First-principles data

Calculations on hexagonal Co12Gd2P7 in P-6 with PBE+U yield a magnetic moment per formula unit of 19.15 μB.

With r²SCAN, we obtain for orthorhombic MnCuBi2S5 in Cmc21 a magnetic moment of 4.00 μB/formula unit.

Calculations on α-TiCl3 in R-3 with PBE+D3(BJ) yield a net magnetic moment of 1.0 μB per formula unit.

With GGA-PBE, we obtain for EuCo3Ag2 in P6/mmm (remark: another spin order may be lower) a net moment per formula unit of 10.98 μB.

With r²SCAN, we obtain for tetragonal Pt2CoFe3 in P4/mmm a magnetic moment per formula unit of 12.12 μB.

With r2SCAN+rVV10, we obtain for CrGeS3 in P21/m a magnetic moment per formula unit of 0.00 μB.

With GGA-PBEsol, we obtain for tetragonal U2N2ICl in P4mm a magnetic moment per formula unit of 4.00 μB.

Calculations on hexagonal Lu2CSe in P63/mmc with r2SCAN+rVV10 yield a net magnetic moment of 0.00 μB per formula unit.

With r²SCAN, we obtain for InTi2N MAX phase a total magnetic moment of 0.00 μB/formula unit.

Calculations on half-Heusler CoMnTe with optB86b-vdW+SOC yield a total magnetic moment per formula unit of 4.00 μB.

With r2SCAN+rVV10, we obtain for orthorhombic GaAsSe in Pnma a magnetic moment per formula unit of 0.00 μB.

With HSEsol, we obtain for BaIn4Se7 in Pc a total magnetic moment of 0.00 μB/formula unit.

Calculations on orthorhombic AlNb4C2 in Cmcm with GGA-PBEsol yield a magnetic moment of 0.00 μB per formula unit.

With r²SCAN, we obtain for Fe3CoNi2 in C2/m (remark: another spin order may be lower) a net magnetic moment of 11.50 μB per formula unit.

With r²SCAN, we obtain for tetragonal Al2Pd5La in I4/mmm a total spin moment of 0.00 μB per formula unit.

With r2SCAN+rVV10, we obtain for orthorhombic Al12Cd4BaTeSe8S12 in Fmm2 a total spin moment of 0.00 μB/formula unit.

With r2SCAN+U, we obtain for monoclinic FeYGe2O7 in C2/m a magnetic moment per formula unit of 0.00 μB.

With r²SCAN, we obtain for monoclinic Fe3MnY4O12 in P21/c a net magnetic moment of 0.00 μB/formula unit.

Calculations on orthorhombic Sn2CoLa6 in Amm2 with r²SCAN yield a net moment per formula unit of 0.00 μB.

With r2SCAN+U, we obtain for trigonal Ni9O10 in P-3m1 a total magnetic moment of 0.00 μB per formula unit.

Calculations on monoclinic LiIrS2O8 in C2/m with r²SCAN yield a net moment m per formula unit of 0.00 μB.

With LDA+U+SOC, we obtain for tetragonal VGdO4 in I41/amd (remark: other calculations of this phase find no net moment) a net moment per formula unit of 6.95 μB.

With r²SCAN, we obtain for VCuBe4 in F-43m a magnetic moment of 0.00 μB/formula unit.

Calculations on MoGeO4 in P-421m with PBEsol+SOC (remark: other calculations of this phase find no net moment) yield a total spin moment per formula unit of 1.64 μB.